When TiCoZn (space group Cmcm) is calculated with r²SCAN, the Ti 3d partial density of states at the Fermi level per eV per Ti atom is 0.69, the Co 3d partial density of states at the Fermi level per eV per Co atom is 0.48 and the Zn 3d partial density of states at the Fermi level per eV per Zn atom is 0.015.

We ran LDA on BeMg2SeTe2 (space group Imm2, #44) (+2.4% biaxial strain in the (010) plane) and found that its computed energy gap is 1.65 eV.